formula & space group & case & theory & remark & result \\
\hline
TiGeTe & P4/nmm & on the lattice of HfGeTe & PBEsol+DMFT & - & electronic heat capacity coefficient γ 2.541 mJ/(mol K²) \\
PdCuSe & C2/m & - & r2SCAN & - & energy above hull 108 meV/atom; cohesive energy 3.67 eV/atom; states at Fermi level 0.53 per eV per atom; unenhanced Sommerfeld coefficient 3.75 mJ/(mol K²); density 8.45 g/cm³ \\
Ba3As4P & Pnma & - & r²SCAN+rVV10 & - & energy above hull 92 meV/atom; cohesive energy 3.81 eV/atom; states at Fermi level 0.10 per eV per atom; unenhanced Sommerfeld coefficient 1.92 mJ/(mol K²); density 5.14 g/cm³ \\
AlRuTi & Cmcm & - & r2SCAN & - & energy above hull 76 meV/atom; cohesive energy 5.53 eV/atom; states at Fermi level 0.58 per eV per atom; unenhanced Sommerfeld coefficient 4.08 mJ/(mol K²); density 6.64 g/cm³ \\
Al2AuCuTe4 & I-4 & - & r²SCAN+rVV10 & - & isochoric heat capacity (50 K) 83.2 J/(mol K); isochoric heat capacity (100 K) 136.0 J/(mol K); isochoric heat capacity (200 K) 176.0 J/(mol K); isochoric heat capacity (298 K) 188.0 J/(mol K); isochoric heat capacity (600 K) 196.8 J/(mol K); isochoric heat capacity (1000 K) 198.4 J/(mol K) \\
Zn3Ni2Zr3 & P-62m & - & r2SCAN & - & energy above hull 57 meV/atom; cohesive energy 4.21 eV/atom; states at Fermi level 0.84 per eV per atom; unenhanced Sommerfeld coefficient 15.84 mJ/(mol K²); density 7.30 g/cm³ \\
Sr2Pt3InGa4 & P-4m2 & - & r2SCAN & - & energy above hull 32 meV/atom; cohesive energy 4.25 eV/atom; states at Fermi level 0.48 per eV per atom; unenhanced Sommerfeld coefficient 11.3 mJ/(mol K²); density 9.29 g/cm³; formation energy with spin-orbit coupling -0.794 eV/atom \\
NiTaP & Pnma & - & PBEsol+DMFT & - & electronic heat capacity coefficient γ 0.867 mJ/(mol K²) \\
amorphous silicon magnesium aluminum oxide (Si0.59Mg0.33Al0.08O1.63) & - & - & r²SCAN+rVV10 & a learned potential made the glass & vibrational entropy at 300 K 1.76 k_B per atom; zero-point energy 95.3 meV/atom \\
NbTiSr2O6 & I4/m & - & PET-OMAD-S (machine-learned potential) & - & entropy at 298.15 K 216.4 J/(mol K) \\
Au2SrSi2 & I4/mmm & - & r2SCAN & - & isochoric heat capacity (50 K) 51.5 J/(mol K); isochoric heat capacity (100 K) 84.5 J/(mol K); isochoric heat capacity (200 K) 110.0 J/(mol K); isochoric heat capacity (298 K) 117.5 J/(mol K); isochoric heat capacity (600 K) 123.0 J/(mol K); isochoric heat capacity (1000 K) 124.0 J/(mol K) \\
Ni2La2ON3 & Fmmm & - & PBEsol+DMFT & - & electronic heat capacity coefficient γ 10.784 mJ/(mol K²) \\